We ran r²SCAN+rVV10 on C14H16MnN2O6 (P21/c) and found that its mh at 9° to the (100) plane normal is 33 mₑ.

We ran r2SCAN on BaGaIO6 (P312) and found that its mh* (ab plane) is 5.7 mₑ and its hole mass parallel to the c-axis is 3.4 mₑ.

We ran r²SCAN+rVV10 on the strontium silver bromide Sr3Ag2Br8 (C2/m) and found that its mh* normal to the bc plane is 1.2 mₑ, its hole effective mass along the b axis is 6.8 mₑ and its hole mass parallel to the c-axis is 7.3 mₑ.

When Lu(OH)2Br (Pnma) is calculated with r²SCAN+rVV10, the hole mass parallel to the c-axis is 1.1 mₑ, the hole effective mass along the b axis is 3.0 mₑ and the effective hole mass parallel to a is 9.7 mₑ.

We ran r²SCAN+U+rVV10 on Fe2SbBr8 (C2/m) and found that its hole effective mass at 22° from the c axis is 0.62 mₑ, its [101] hole mass is 2.8 mₑ and its hole effective mass along the b axis is 6.6 mₑ.

When the rubidium sodium uranium telluride Rb2NaUTe4 (P2/m) is calculated with r²SCAN+rVV10, the effective mass of holes along c* is 1.4 mₑ, the hole effective mass along the b axis is 2.5 mₑ and the effective hole mass parallel to a is 4.2 mₑ.

When YAsO3 (R3m) is calculated with r2SCAN, the mh* (ab plane) is 3.8 mₑ and the hole mass parallel to the c-axis is 22 mₑ.

When europium carbodiimide (Pnma) is calculated with r2SCAN, the hole mass parallel to the c-axis is 4.5 mₑ, the hole effective mass along the b axis is 7.6 mₑ and the effective hole mass parallel to a is 32 mₑ.

When C14H18N6 (P-1) is calculated with r²SCAN+rVV10, the hole effective mass mh* at 4° from [100] is 1.2 mₑ and the effective mass of holes in a direction inclined at 6° to [01−1] is 11 mₑ.

When K3ZnBr5 (I4/mcm) is calculated with r²SCAN+rVV10, the mh* (ab plane) is 2.6 mₑ and the hole mass parallel to the c-axis is 3.0 mₑ.

We ran r2SCAN on the calcium zinc rhodium oxide Ca2ZnRhO6 (C2/m) and found that its mh at 12° to the (100) plane normal is 2.2 mₑ, its hole effective mass along the b axis is 2.3 mₑ and its hole effective mass at 12° from the c axis is 3.7 mₑ.

We ran r2SCAN on Tl2PuO2F4 (C2/m) and found that its hole effective mass along the b axis is 26 mₑ.

When cadmium hafnate (Pnma) is calculated with r2SCAN, the effective hole mass parallel to a is 2.7 mₑ, the hole mass parallel to the c-axis is 3.9 mₑ and the hole effective mass along the b axis is 5.3 mₑ.

When K2OsO2Cl4 (I4/mmm) is calculated with r2SCAN, the mh* (ab plane) is 1.6 mₑ.

We ran r2SCAN on SrVHO2 (P4/mmm) and found that its mh* (ab plane) is 2.0 mₑ and its hole mass parallel to the c-axis is 5.6 mₑ.

We ran r²SCAN+U on the tantalum vanadium oxide TaVO4 (Cmmm) and found that its effective hole mass parallel to a is 1.9 mₑ, its hole mass parallel to the c-axis is 4.3 mₑ and its hole effective mass along the b axis is 4.8 mₑ.

We ran r²SCAN+rVV10 on BaLaAs2Se6 (P21/c) and found that its hole effective mass mh* at 16° from [100] is 0.84 mₑ, its effective mass of holes at 16° to the ab-plane normal is 1.7 mₑ and its hole effective mass along the b axis is 2.0 mₑ.

When Na3WO4Cl (P4/nmm) is calculated with r2SCAN, the mh* (ab plane) is 44 mₑ and the hole mass parallel to the c-axis is 7.9 mₑ.

We ran r²SCAN+U on V2O3F3 (P1) and found that its hole effective mass at 8° from the b axis is 45 mₑ.

We ran r2SCAN on Pr3GeO5(PO4) (P21/c) and found that its effective mass of holes in a direction inclined at 12° to [10−1] is 7.2 mₑ, its effective mass of holes in a direction inclined at 8° to [101] is 9.1 mₑ and its hole effective mass along the b axis is 18 mₑ.

When cesium pentatitanate (C2/m) is calculated with r2SCAN, the hole effective mass along the b axis is 12 mₑ and the hole mass parallel to the c-axis is 41 mₑ.

We ran r²SCAN+rVV10 on the potassium sodium plutonium bromide KNaPuBr6 (P-31c) and found that its mh* (ab plane) is 5.0 mₑ and its hole mass parallel to the c-axis is 5.0 mₑ.

When the calcium magnesium iridium oxide Ca2MgIrO6 (C2/m) is calculated with r2SCAN, the effective mass of holes in a direction inclined at 21° to [101] is 1.6 mₑ, the hole effective mass along the b axis is 2.7 mₑ and the effective mass of holes in a direction inclined at 14° to [10−1] is 3.7 mₑ.

When the calcium niobium fluoride CaNb2F12 (C2) is calculated with r²SCAN+rVV10, the hole effective mass along the b axis is 27 mₑ.

When Hg3ZrSe2Br6 (P21/c) is calculated with r²SCAN+rVV10, the hole effective mass mh* at 2° from [100] is 1.4 mₑ, the hole effective mass along the b axis is 3.4 mₑ and the effective mass of holes at 2° to the ab-plane normal is 5.3 mₑ.

We ran r2SCAN on silver metaborate (I-42d) and found that its mh* (ab plane) is 3.4 mₑ and its hole mass parallel to the c-axis is 3.0 mₑ.

When Ti2IBr2Cl (Pmn21) is calculated with r²SCAN+U+rVV10, the effective hole mass parallel to a is 5.1 mₑ and the hole effective mass along the b axis is 7.7 mₑ.

When Cs2Pd3S4 (Fmmm) is calculated with r²SCAN+rVV10, the hole mass parallel to the c-axis is 2.7 mₑ, the hole effective mass along the b axis is 3.6 mₑ and the effective hole mass parallel to a is 3.7 mₑ.

We ran r2SCAN on CeZnF6 (R-3) and found that its mh* (ab plane) is 4.3 mₑ and its hole mass parallel to the c-axis is 2.2 mₑ.

When BaCu(SO4)2 (P-1) is calculated with r2SCAN, the hole effective mass at 2° from the b axis is 4.4 mₑ and the mh at 26° to the (100) plane normal is 37 mₑ.

We ran r²SCAN+rVV10 on Ge4Se9 (Pca21) and found that its hole effective mass along the b axis is 0.71 mₑ, its effective hole mass parallel to a is 3.1 mₑ and its hole mass parallel to the c-axis is 14 mₑ.

When the manganese scandium indium telluride MnScInTe3 (P21/m) is calculated with r²SCAN+rVV10, the hole effective mass mh* at 4° from [100] is 0.22 mₑ, the hole effective mass along the b axis is 0.29 mₑ and the effective mass of holes at 4° to the ab-plane normal is 5.2 mₑ.